Formula  Space group  Case  Theory  Result
NaTaVO₅  C2/c, monoclinic  -  HSE  calculated energy gap 2.29 eV
HfCu₂Zn₂  Pmmn, orthorhombic  -  r²SCAN  mean Bader effective charge QB of Hf 1.39 e; mean Bader effective charge QB of Cu -0.49 e; mean Bader effective charge QB of Zn -0.21 e
ZnGa₃ON₃  P1, triclinic  Zn vacancy, site 1a at 0.16 0.82 0.25  r2SCAN with HSE06 band edges  unpaired-spin count for q = -1 1; unpaired-spin count for q = -2 0.00
C₇H₆BNO₂  P2₁/c, monoclinic  -  r2SCAN+rVV10  conduction-band density-of-states effective mass 3.8 mₑ; effective conduction band density of states (300 K) 1.9e+20 cm⁻³; splitting between the lowest and second-lowest conduction bands 0.00 eV; hole effective mass mh* 2.5 mₑ; hole DOS mass mdh 6.1 mₑ; NV (300 K) 3.8e+20 cm⁻³